Simulation summary

S<sub>2</sub>Sc<sub>4</sub>Sn (Cmcm) by r²SCAN -> λ<sub>dip</sub> (reflectance) 400 nm, reflectivity at the dip 37 %
CSbTi<sub>4</sub> (C2/c) by r²SCAN -> λ<sub>dip</sub> (reflectance) 400 nm, reflectivity at the dip 44 %
AuIr<sub>4</sub>Sc<sub>5</sub> (P4/mmm) by r²SCAN -> λ<sub>dip</sub> (reflectance) 400 nm, reflectivity at the dip 30 %
GaPV<sub>6</sub> (Pm-3) by r²SCAN -> λ<sub>dip</sub> (reflectance) 420 nm, reflectivity at the dip 57 %
CaNi6As4 (P-6m2) by r²SCAN -> λ<sub>dip</sub> (reflectance) 410 nm, reflectivity at the dip 38 %
CaIrN (P4<sub>2</sub>/mmc) by r²SCAN -> λ<sub>dip</sub> (reflectance) 550 nm, reflectivity at the dip 35 %
Ca2Pd2As (Immm) by r²SCAN -> λ<sub>dip</sub> (reflectance) 400 nm, reflectivity at the dip 37 %
C54 Si<sub>2</sub>Ti (Fddd) by r²SCAN -> λ<sub>dip</sub> (reflectance) 430 nm, reflectivity at the dip 45 %
CGeTaV (P6<sub>3</sub>mc) by r²SCAN -> λ<sub>dip</sub> (reflectance) 620 nm, reflectivity at the dip 46 %
CaNi (Cmcm) by r²SCAN -> λ<sub>dip</sub> (reflectance) 560 nm, reflectivity at the dip 47 %
GaNiPdPt (F-43m) by r²SCAN -> λ<sub>dip</sub> (reflectance) 580 nm, reflectivity at the dip 44 %
Sc2ReSi2 (P4/mbm) by r²SCAN -> λ<sub>dip</sub> (reflectance) 540 nm, reflectivity at the dip 46 %